DFT results

Task: estimate the PET-OMAD-S (machine-learned potential) result for PbAg2Se2 (space group P-3m1).
Answer: min. optical phonon freq. at Γ (imag. as negative) 54.74 cm-1, average linear thermal expansion coefficient at 300 K 22.60 ppm/K, α⊥c(300 K) 29.45 ppm/K, linear thermal expansion coefficient parallel to the c axis at 300 K 8.883 ppm/K, average Grüneisen parameter at 300 K 2.281 and isobaric heat capacity at 300 K 128.25 J/(mol K)

Q: What does DFT (r2SCAN) give for TiRhPdCu (space group Pmmm)?
A: The min. optical phonon freq. at Γ (imag. as negative) is 139.0 cm-1, the average linear thermal expansion coefficient at 300 K is 10.15 ppm/K, the average Grüneisen parameter at 300 K is 2.174, the isobaric heat capacity at 300 K is 96.32 J/(mol K) and the entropy at 298.15 K is 126.12 J/(mol K).

Q: What does PET-OMAD-S (machine-learned potential) give for C15 NbCr2 (space group Fd-3m)?
A: The min. optical phonon freq. at Γ (imag. as negative) is 162.6 cm-1, the average linear thermal expansion coefficient at 300 K is 8.112 ppm/K, the average Grüneisen parameter at 300 K is 1.517, the isobaric heat capacity at 300 K is 70.62 J/(mol K) and the entropy at 298.15 K is 93.15 J/(mol K).
When it is measured, the heat capacity is 17.464 cal/(mol K) (298 K) and the standard entropy is 83.7 J/(mol K) (cubic, 298 K).

Q: What does DFT (r2SCAN) give for BeCd3Se2Te2 (space group Cmm2)?
A: The min. optical phonon freq. at Γ (imag. as negative) is 36.55 cm-1, the average linear thermal expansion coefficient at 300 K is 6.527 ppm/K, the average Grüneisen parameter at 300 K is 0.720, the isobaric heat capacity at 300 K is 188.80 J/(mol K) and the entropy at 298.15 K is 322.88 J/(mol K).